{"compound": "CaAl4", "space_group": "I4/mmm", "method": "r2SCAN meta-GGA", "density [g/cm^3]": 2.35, "energy above the convex hull of competing phases [meV atom⁻¹]": 1, "E_coh [eV per atom]": 3.52, "density of states at the Fermi level [per eV per atom]": 0.28, "expt.": "CaAl4 (phase not stated): density 2.33 g/cm³ (X-ray density)"}
{"compound": "SrCu2Ga", "space_group": "R-3m", "method": "r2SCAN meta-GGA", "phonon energy at 50% accumulation of the 77 K electrical resistivity [meV]": 8.3}
{"compound": "(100)-oriented ordered ZrIn0.5Al0.5 surface", "space_group": "I4/mmm", "system": "8.6 Å thick", "method": "HSE06 hybrid DFT", "calculated energy gap [eV]": 0.00}
{"compound": "La2O2(O2)", "space_group": "C2/m", "system": "at 300 K", "method": "r2SCAN meta-GGA", "lattice thermal conductivity [W/mK]": 6.9, "kL (no isotope scattering) [W/mK]": 6.9, "lattice thermal conductivity of a polycrystal with 100 nm grains [W/mK]": 5.1, "lattice thermal diffusivity (D_lat) [mm²/s]": 3.0, "constant-volume volumetric heat capacity ρc_v [MJ/(m³ K)]": 2.30}
{"compound": "Mn4Ir2GaSi", "space_group": "P-4m2", "method": "r²SCAN + spin-orbit coupling", "m_orb(Ga) for M ∥ c [μB]": 0.002, "m_orb(Si) for M ∥ c [μB]": 0.005, "orbital moment μL of Ga for spins parallel to the a axis [μB]": -0.001, "orbital moment μL of Si for spins parallel to the a axis [μB]": 0.000}
{"compound": "La4CN", "space_group": "P2/m", "method": "r²SCAN+rVV10", "nearest-neighbour La–N distance [Å]": 2.55, "nearest-neighbour La–C distance [Å]": 2.58}
{"compound": "Mg3Sn", "space_group": "P63/mmc", "system": "(10-10) surface, ending in MgSn over 2 Mg", "method": "r2SCAN meta-GGA", "surface formation energy [J m-2]": 0.57}
{"compound": "ordered Hf0.5Ti0.5O2", "space_group": "I-4m2", "method": "r2SCAN meta-GGA", "unsigned quadrupole coupling constant (QCC) of Ti [MHz]": 4.49, "maximum titanium nuclear quadrupole resonance (NQR) frequency [MHz]": 0.962}
{"compound": "C4H12Br4PtS2", "space_group": "P21/c", "method": "HSE06 hybrid DFT", "calculated energy gap [eV]": 2.79}
{"compound": "BaPdF6", "space_group": "R-3m", "method": "r2SCAN meta-GGA", "distance to the convex hull [meV atom⁻¹]": 0.0, "E_coh [eV per atom]": 4.04, "density [g/cm^3]": 5.13}
{"compound": "AgCuAl2O4", "space_group": "P-6m2", "system": "copper on the aluminum site", "method": "r²SCAN with HSE06 band edges", "remark": "further charges may be stable", "relaxation energy for hole capture in charge state -1 [eV]": 0.33}
{"compound": "RaLaCuS3", "space_group": "Cmcm", "method": "r²SCAN+rVV10 shifted to the HSE06 gap", "calculated blueshift of the absorption onset from the bandgap [eV]": 0.54, "energy at which direct absorption first reaches 10 per micrometre [eV]": 3.88, "absorption coefficient at 589 nm from direct transitions [per μm]": 0.00, "ideal solar cell efficiency for a 0.5 μm thick absorber with direct absorption only [%]": 5.1}
{"compound": "PtTl2F6", "space_group": "P-3m1", "system": "uniaxial strain ε = +3% along [1-100]", "method": "r2SCAN meta-GGA", "remark": "doubtful: two programs disagree under PBEsol", "extinction coefficient at 193 nm": 0.890}
{"compound": "CaPbTl2Se2Br2", "space_group": "R3m", "system": "2 + 2 superlattice", "method": "r²SCAN+rVV10", "density [g/cm^3]": 6.374, "mean NN distance [Å]": 3.024, "lattice parameter a [Å]": 4.287, "c-axis lattice parameter [Å]": 95.65, "average bond length from Ca to its 6 closest atoms [Å]": 2.958, "average bond length from Pb to its 6 closest atoms [Å]": 3.062}
{"compound": "Cs5AgBi2", "space_group": "R-3m", "method": "r²SCAN+rVV10", "distance to the convex hull [meV atom⁻¹]": 0.0, "E_coh [eV per atom]": 2.01, "density [g/cm^3]": 5.29, "ΔEf with SOC [eV per atom]": -0.485}
{"compound": "Fr2LiAl3F12", "space_group": "R-3m", "method": "r2SCAN meta-GGA", "density-of-states mass of conduction electrons [m0]": 0.45, "Nc at room temperature [per cm³]": 7.6e+18, "energy difference between the first and second conduction bands [eV]": 2.09, "hole mass [m0]": 19, "density of states effective mass of holes [m0]": 40, "hole effective density of states (Nv) at room temperature [per cm³]": 6.4e+21}
{"compound": "CaAu4ZnIn2", "space_group": "R-3m", "method": "r2SCAN meta-GGA", "width of the photon-energy range with hyperbolic dispersion [eV]": 0.00, "⟨ε2^inter⟩ (800–2500 nm)": 39}
{"compound": "La2HfN2Se2", "space_group": "I4/mmm", "method": "HSE06 + spin-orbit coupling", "intrinsic charge-carrier density (ni, 900 K) [per cm³]": 2.8e+15}
{"compound": "a-Al2MgO4", "system": "boron at an interstitial site, average over sites", "method": "HSE06 hybrid DFT", "remark": "this method failed its lab check; a learned potential made the glass", "effective correlation energy U for charge state +2 [eV]": -1.16}
{"compound": "Mg6Rh4ZnCdSi4", "space_group": "Cm", "method": "DFT-LDA", "calculated energy gap [eV]": 0.00}
{"compound": "Ba2ZnBi6", "space_group": "C2/m", "method": "r²SCAN+rVV10", "E_f [eV per atom]": -0.47}
{"compound": "AgCr(SO4)2", "space_group": "C2/m", "method": "r²SCAN+U", "bulk elastic modulus [GPa]": 53}
{"compound": "scheelite-type ScVO4", "space_group": "I41/a", "system": "+2% biaxial strain in (110), no Poisson relaxation", "method": "r2SCAN meta-GGA", "mean NN distance [Å]": 1.812, "minimum first-shell distance around V [Å]": 1.727, "longest center-to-vertex distance in the V coordination polyhedron [Å]": 1.742}
{"compound": "C10H7Cl2NO", "space_group": "P-1", "method": "HSE06 hybrid DFT", "calculated energy gap [eV]": 3.31}
{"compound": "SmAg4Cd", "space_group": "F-43m", "method": "r2SCAN meta-GGA", "E_f [eV per atom]": -0.23}
{"compound": "Al5P2AsBi2", "space_group": "C2", "method": "optPBE-vdW", "V/N [Å³/atom]": 25.8}
{"compound": "Ca3LaH8", "space_group": "Pm-3m", "system": "wavelength: 633, thickness: 10", "method": "r2SCAN meta-GGA", "smallest eigenvalue of the plasma frequency tensor [eV]": 2.68, "ωp,mid/ωp,max (principal values)": 1, "spectral width of the transparent region above the lowest plasmon frequency [eV]": 0.58, "power reflection coefficient at 633 nm [%]": 8, "−ε′/ε″ (633 nm)": 0.00, "perceptual lightness L*": 31}
{"compound": "FeCo3", "space_group": "P2/m", "method": "r2SCAN meta-GGA", "ρ × λ (worst axis) [×10⁻¹⁶ Ω m²]": 8.22, "transport spin polarisation [%]": 64}
{"compound": "RaMoO3", "space_group": "P4/mmm", "method": "r2SCAN meta-GGA", "average spin moment per Mo atom including induced moments [μB]": 1.56}
{"compound": "BaAu2O2", "space_group": "I41/amd", "method": "HSE06 hybrid DFT", "calculated energy gap [eV]": 2.62}
{"compound": "V2Al3", "space_group": "C2/m", "method": "SevenNet-l3i5 (machine-learned potential)", "remark": "doubtful: it relaxed to a cell whose proportions differ from the given one's by over 8%", "softest optical mode frequency at q = 0 (negative if unstable) [1/cm]": 170.0}
{"compound": "Ga7Te10(01-12) (R32) on InAs(110) (F-43m)", "method": "r²SCAN+rVV10", "work of separation per unit area [J m-2]": 0.56, "minimum distance across the interface d_min [Å]": 2.40, "interface dipole potential step ΔV [eV]": 0.30}